formula & symmetry & method & m_e* at 6° from [101] [mₑ] & electron mass parallel to the b-axis [mₑ] & m_e* at 16° from [10−1] [mₑ] \\
\hline
TlSnBrF2 & P21/m & r2SCAN+rVV10 & 0.43 & 0.54 & 0.97 \\